Simulation summary

At the r2SCAN level, Fr3Pt2O4 (space group Cmcm) shows a cell volume of 835.6 Å³, a number of atoms in the cell of 36 and a volume per atom of 23.21 Å³.
According to r2SCAN, antiferroelectric sodium cyanide has a cell volume (Z = 2) of 94.38 Å³ and a volume per atom of 15.73 Å³.
According to r2SCAN, AgGaTeS (space group I212121) has a cell volume of 411.5 Å³, a number of atoms in the cell of 16 and a volume per atom of 25.72 Å³.
According to LDA, InGaS₂ (indium gallium sulfide) (space group P-6m2) has a unit-cell volume of 180.4 Å³ and a number of formula units Z of 2.
At the PBEsol level, CdHg₃Te₄ (cadmium mercury telluride) (space group P-43m) shows a volume of the conventional unit cell of 276.0 Å³ and a number of formula units Z of 1.
According to PBEsol, AgTlSnCl₅F (space group P1) has a cell volume V (Z = 1) of 242.9 Å³ and a volume per atom of 26.99 Å³.
According to HSE06+D3, CdAlSbTe (space group R3m) has a unit cell volume (hexagonal axes, Z = 3) of 375.5 Å³ and a volume per atom of 31.29 Å³.
According to PBEsol, Hf₂ZrGeO₈ (space group C2/m) has a unit cell volume of 280.3 Å³, a number of atoms in the cell of 24 and a volume per atom of 11.68 Å³.
According to optPBE-vdW, AgIn2PSe2 (space group I-4m2) has a unit-cell volume (Z = 2) of 342.0 Å³.
According to PBE, Sc₈InGaAl₂N₁₂ (space group P-1) has a volume of the unit cell (Z = 1) of 263.6 Å³.
At the SevenNet-0+D3(BJ) (machine-learned potential) level, Sn2PtS5Se (space group Cm) shows a volume of the conventional unit cell (Z = 2) of 374.4 Å³.
According to r2SCAN, intermetallic Ta₃Os (space group Fm-3m) has a cell volume V (16 atoms) of 266.9 Å³.